First-principles data

Task: estimate the DFT-r2SCAN result for Sc5Se4S (space group R-3m).
Answer: density 4.80 g/cc, formation energy with respect to competing phases 45 meV/atom, E_coh 5.18 eV per atom and DOS at E_F 0.63 per eV per atom

Task: estimate the DFT-r2SCAN result for TiCoPdZn (space group P4mm).
Answer: EFG tensor eigenvalue V_zz for Ti 1.28 ×10²¹ V/m², EFG asymmetry parameter η at the Ti site 0.00, Ti NQCC (absolute value) 7.67 MHz, highest ν_NQR(Ti) 1.64 MHz, EFG tensor eigenvalue V_zz for Co -0.97 ×10²¹ V/m² and EFG asymmetry parameter η at the Co site 0.00

Task: estimate the DFT-r2SCAN result for a nearest-neighbor V_In–Te_As pair in CuAu-I ordered In0.5Ga0.5As (space group No. 115) (ordered alloy).
Answer: charge-state transition level (0/−) referenced to the VBM 0.06 eV and charge-state transition level (−/2−) referenced to the VBM 0.32 eV

Task: estimate the DFT-r2SCAN result for the (11-23) surface of huntite-type Al3B4HoO12 (outermost layer half a layer of O, subsurface Al (out of Al2BO), B, 2 O (out of 3 O), half a layer of O, O, half a layer of B, Al, 2 O, 2 O, Al2B (out of Al2BO) and B, from the bulk band edges) (remark: 4f levels left out).
Answer: E_vac − E_CBM 1.5 eV

Q: What does DFT-r2SCAN give for CeOs4Sb12 (space group Im-3) (no spin)?
A: The mean atomic volume is 24 Å^3/atom.

Q: What does DFT-r2SCAN give for CuCo4AlSe8 (space group F-43m)?
A: The bandgap pressure coefficient α_P is -14.7 meV/GPa, the calculated volumetric deformation potential of the energy gap is 1.44 eV, the calculated derivative of the smallest direct gap with respect to ln V is -0.87 eV and the bulk modulus (K) is 97.8 GPa.

Task: estimate the r2SCAN+rVV10 result for BiFr3NaPt2Sb3 (space group No. 6).
Answer: mean atomic volume 38 Å^3/atom

Q: What does PBEsol+DMFT give for NiSi (space group Pmmn) (+5.4% shear strain between [010] and [100])?
A: The highest long-lived on-site d-electron moment in the paramagnetic (PM) phase is 0.009 μB, the max. instantaneous d moment is 0.967 μB and the m*/m_band is 1.113.